[r²SCAN with HSE06's shift] amorphous Te₅₆Sb₂₃Ge₂₁ (remark: a learned potential made the glass): index of refraction (n) for 1550 nm light = 5.130
[PBEsol] Mo-Ru-Co compound MoRu₄Co₃ [Cmm2, no. 35], pressurized to 1.5 GPa: magnetic moment = 0.17 μB per atom
[DD-RSH-CAM] SiCO4 [C2221]: computed Eg = 11.30 eV
[r2SCAN] Sr-Pd-Zn compound SrPdZn [P6̄m2, no. 187]: electron occupation of the 4d subshell per palladium atom = 9.7, mean energy of the filled palladium 4d states measured from the Fermi level = -2.95 eV, electron occupation of the 3d subshell per zinc atom = 10, mean energy of the filled zinc 3d states measured from the Fermi level = -7.45 eV
[r²SCAN+U] magnesium iron oxide MgFe₂O₅ [Cmcm, no. 63]: electric field gradient (EFG) Vzz at magnesium nuclei = -0.77 ×10²¹ V/m², η of the EFG at Mg = 0.32, unsigned quadrupole coupling constant (QCC) of Mg = 3.71 MHz, highest ν_NQR(Mg) = 1.09 MHz, electric field gradient (EFG) Vzz at iron nuclei = 1.67 ×10²¹ V/m², η of the EFG at Fe = 0.75
[r2SCAN] MgAl₂O₄ spinel [Fd3̄m, no. 227], temp. 600 K: lattice heat conductivity = 15 W/m-K, κL (isotopically pure) = 16 W/m-K, κph with boundary scattering for 100 nm grains = 11 W/m-K, lattice thermal diffusivity αL = 4.0 mm²/s, isochoric volumetric heat capacity = 3.91 MJ/(m³ K), heat-capacity-weighted anharmonic phonon linewidth as a percentage of frequency = 1.9
[r2SCAN] calcium zirconium fluoride CaZr₂F₁₁ [Ibam, no. 72]: μ0M = 0.055 T, spin polarization ratio at the Fermi level = -100 %
[r²SCAN+rVV10] barium strontium zinc arsenide BaSrZnAs₂ [Cmc2₁, no. 36]: electron occupation of the 5p subshell per barium atom = 6.0, centroid of the occupied Ba 5p PDOS (E_VBM = 0) = -13.43 eV, electron occupation of the 3d subshell per zinc atom = 10, centroid of the occupied Zn 3d PDOS (E_VBM = 0) = -7.02 eV, electron occupation of the 4s subshell per arsenic atom = 1.8, centroid of the occupied As 4s PDOS (E_VBM = 0) = -9.96 eV
[r2SCAN] Nd₃AgSiS₇ [P6₃, no. 173]: electron Fröhlich parameter αe = 1.61, polaronic binding energy of a conduction electron = 53 meV, electron effective mass including polaronic renormalisation = 1.2 m₀, Fröhlich coupling constant α for holes = 1.82, polaronic binding energy of a hole = 61 meV, polaron effective mass mp* (holes) = 1.6 m₀
[HSE06 with spin–orbit coupling] Y₂Ti₂O₅Se₂ [I4/mmm, no. 139], n-type carriers: Seebeck coefficient α for a doping density of 1e+18/cm³ at 900 K = -634 μV/K, Seebeck coefficient α for a doping density of 1e+19/cm³ at 900 K = -464 μV/K, Seebeck coefficient α for a doping density of 1e+20/cm³ at 900 K = -266 μV/K, Seebeck coefficient α for a doping density of 1e+21/cm³ at 900 K = -84 μV/K
[r2SCAN] Sc₄AsP₃ [Cmmm, no. 65]: maximum ρλ over the transport axes = 59.9 ×10⁻¹⁶ Ω m²
[Boltzmann equation in PET-MAD, on a structure that the potential relaxed and DFT didn't] calcite-type AlBO₃ [R3̄c, no. 167], temperature: 300, grain: 20: orientationally averaged κph at T = 300 K from the BTE with MLIP force constants = 40.62 W/m-K, MLIP-BTE lattice thermal conductivity κL in the best-conducting direction at 300 K = 41.03 W/m-K, MLIP-BTE phonon thermal conductivity at 300 K, minimised over all directions = 39.82 W/m-K, lattice thermal conductivity anisotropy ratio κ_max/κ_min at 300 K (BTE, machine-learned potential) = 1.03, average lattice thermal conductivity without isotope scattering at 300 K from the Boltzmann transport equation with a machine-learned interatomic potential = 41.20 W/m-K, average phonon broadening relative to mode frequency at 300 K from the BTE with a machine-learning force field = 0.59 %
[r²SCAN+rVV10] TlAgHgCl5 [C2/c]: mean Tl Bader volume = 31.9 Å3, mean Ag Bader volume = 17.0 Å3, mean Hg Bader volume = 24.8 Å3, mean Cl Bader volume = 29.8 Å3
[r²SCAN+U] TlNi(SO₄)₂ [C2/m, no. 12]: PDOS(EF) of thallium 6s orbitals per eV per atom of Tl = 0.038, PDOS(EF) of thallium 6p orbitals per eV per atom of Tl = 0.003, PDOS(EF) of nickel 3d orbitals per eV per atom of Ni = 0.12, PDOS(EF) of sulfur 3p orbitals per eV per atom of S = 0.001, PDOS(EF) of oxygen 2p orbitals per eV per atom of O = 0.10
[r²SCAN+rVV10] cesium strontium protactinium selenide Cs₃Sr₂PaSe₆ [C2/m, no. 12]: shortest Pa–Se bond length = 2.80 Å, shortest Sr–Se bond length = 3.11 Å, shortest Cs–Se bond length = 3.54 Å
[r²SCAN+rVV10 with HSE06 band edges] barium selenide BaSe₂ [C2/c, no. 15], Se-site S, Δμ at the growth limit of lowest defect ΔHf (remark: further charges may be stable): charge-state +1 formation energy (EF at the VB maximum) = 0.10 eV, charge-state 0 formation energy (EF at the VB maximum) = 0.13 eV
[r2SCAN] La2Be2O5 [C2/c]: unsigned quadrupole coupling constant (QCC) of Be = 0.384 MHz, highest ν_NQR(Be) = 0.196 MHz
[r²SCAN+rVV10] Ca₂Sb₂S₅ [P2₁/c, no. 14]: elastic stiffness constant C11 = 79.6 GPa, elastic stiffness constant C12 = 17.4 GPa, elastic stiffness constant C13 = 21.8 GPa, elastic stiffness constant C22 = 84.7 GPa, elastic stiffness constant C23 = 15.4 GPa, elastic stiffness constant C33 = 74.2 GPa
[r²SCAN+rVV10] Nb₃Te (100) [Pm3̄n]/HfZrO₄ (001) [P1̄] [baddeleyite (001)] interface (remark: this method failed a lab check: work of separation): W_sep = 2.54 J/m2
[r2SCAN] Cr-Fe-Ir compound CrFe₃Ir₁₂ [P4/mmm, no. 123]: magnetic moment = 0.15 μB per atom
[r2SCAN] tantalum manganese iron phosphide Ta₈MnFeP₂ [P4/m, no. 83], SL with (m, n) = (2, 2) (remark: doubtful: it includes the strain energy of another functional's geometry): formation energy per atom = -0.34 eV atom⁻¹
[r2SCAN] tetragonal SrTiO₃ [I4/mcm, no. 140], Ru hopping between interstitial positions, +1 charge state, unpaired electrons: 1 (remark: The search reached its limit of time before it had tried every likely hop, so a lower path is likelier than usual; The lowest form's or the saddle's largest moves, in the smaller cell and then in HSE06, add up to over 0.8 Å, so HSE06's value is less sure): migration energy (Em) for three-dimensional transport = 1.85 eV
[r²SCAN+rVV10] potassium praseodymium neodymium sulfide K₃PrNd₂S₆ [C2/m, no. 12]: energy spacing of the two uppermost valence bands = 0.00 eV
[r²SCAN+rVV10] La2SbTe3 [P4/nmm]: mass density = 6.88 g/cm³
[r2SCAN] zirconium gold tin carbide Zr₄AuSnC₂ [P6̄m2, no. 187]: computed Eg = 0.00 eV
[HSE06] WOBr₄ [I4, no. 79], W-site Tb (remark: further charges may be stable; 4f levels left out): (0/−) thermodynamic transition level above the valence band edge = 0.22 eV, (0/−) thermodynamic transition level below the conduction band edge = 1.58 eV, (−/2−) thermodynamic transition level above the valence band edge = 1.70 eV, (−/2−) thermodynamic transition level below the conduction band edge = 0.10 eV
[HSE06+D3] Zr3S5Te [P31m], sheet, 2 layers: energy of cleavage = 0.23 J/m2
[r2SCAN] Ba2TiGe2O8 [P4bm]: computed minimum direct band gap = 4.56 eV
[r2SCAN] CaAl₂O(BO₃)₂ [R3̄c, no. 167]: highest polar LO phonon frequency = 1407 cm^-1
[r2SCAN] 4H-SiC [P63mc], F on C's site next to N on C's site (remark: F_C–N_C(+4) may not be converged): metastable (4+/3+) thermodynamic transition level above the valence band edge = 0.37 eV
[r2SCAN] Cu₂ZnGeSe₂S₂ (010) surface [Pmn2₁, no. 31]: VBM depth below vacuum = 5.01 eV
[r2SCAN] Mg3RhBi [Pm]: average net Bader charge per Mg atom = 1.31 e, average net Bader charge per Rh atom = -2.60 e, average net Bader charge per Bi atom = -1.32 e